Calculated properties

Within PET-MAD-S 1.6+D3(BJ) (machine-learned potential), WSTe (R3m) is found to have a cell volume V (hexagonal axes) of 191.4 Å³ and a number of atoms in the cell of 9.

NaLi₂AgS₂ (Ibam) was studied in r²SCAN, where its cell volume (24 atoms) equals 454.1 Å³ and its volume per atom equals 18.92 Å³.

KLiS₂O₇ (P1) was studied in r²SCAN, where its unit-cell volume equals 163.7 Å³ and its number of formula units Z equals 1.

L12 AuAg3 (Pm-3m) was studied in HISS, where its unit cell volume (4 atoms) equals 70.47 Å³.

Within r²SCAN, MgFeB₄ (Cmmm) is found to have a cell volume (Z = 4) of 203.5 Å³.

Within r²SCAN, Si₇Ge (P4̄3m) is found to have a conventional cell volume of 163.5 Å³ and a number of formula units Z of 1.

HfTaCSb (P6₃mc) was studied in PET-OMat-S (machine-learned potential), where its volume of the conventional unit cell (Z = 2) equals 133.3 Å³.

Within SevenNet-0 (machine-learned potential), BaPd2Pt2Ag (Imm2) is found to have a cell volume V of 239.1 Å³ and a number of formula units Z of 2.

Within GGA-PBE, KLaSe₄ (P4/nbm) is found to have a unit cell volume of 356.3 Å³, a number of atoms in the cell of 12 and a volume per atom of 29.69 Å³.

Within GGA-PBEsol, RuSbAs (P2₁/c) is found to have a unit cell volume (Z = 4) of 233.5 Å³.

Ba3Sr2CaO6 (C2) was studied in rigid-ion Morse (force field), where its unit cell volume equals 437.3 Å³ and its number of atoms in the cell equals 24.

ZrSn4S8Se2 (P3m1) was studied in PBE+D3(BJ), where its conventional cell volume equals 344.7 Å³ and its number of formula units Z equals 1.

NaTaTe₂ (P6₃/mmc) was studied in HSE06+D3, where its cell volume equals 184.9 Å³, its number of formula units Z equals 2 and its volume per atom equals 23.11 Å³.

Within r²SCAN, Cu₄Mg₃Fe₂Al₈Te₂₀ (I4̄2m) is found to have a unit cell volume (Z = 2) of 2225 Å³.

β-NaFeO2-type LiInS₂ was studied in HSE, where its volume of the conventional unit cell (Z = 4) equals 366.1 Å³.

LaPdNi₄ (Cmmm) was studied in r²SCAN, where its unit cell volume equals 178.6 Å³, its number of atoms in the cell equals 12 and its volume per atom equals 14.89 Å³.

hcp Mn was studied in GGA-PBE, where its unit cell volume equals 21.45 Å³ and its number of atoms in the cell equals 2.

Within r²SCAN, Ag2CuZn (C2/m) is found to have a volume of the unit cell of 120.8 Å³, a number of formula units Z of 2 and a volume per atom of 15.09 Å³.

MnGaAl₂ (I4/mmm) was studied in MACE-MPA-0 (machine-learned potential), where its volume of the unit cell (8 atoms) equals 113.1 Å³.

GaInAsBi (P3m1) was studied in DFT-LDA, where its unit cell volume equals 116.0 Å³ and its number of formula units Z equals 1.

Within SevenNet-0 (machine-learned potential), BaCaZnN₂ (I4mm) is found to have a unit-cell volume (Z = 2) of 201.2 Å³.

AgRhSe₂ (R3m) was studied in GGA-PBEsol, where its volume of the conventional unit cell (hexagonal axes, Z = 3) equals 242.7 Å³.

MgCaS2 (R-3m) was studied in r²SCAN, where its cell volume V (hexagonal axes) equals 243.0 Å³, its number of formula units Z equals 3 and its volume per atom equals 20.25 Å³.

Within r²SCAN, TaRu₈Rh₁₉ (P3m1) is found to have a cell volume V (28 atoms) of 385.8 Å³ and a volume per atom of 13.78 Å³.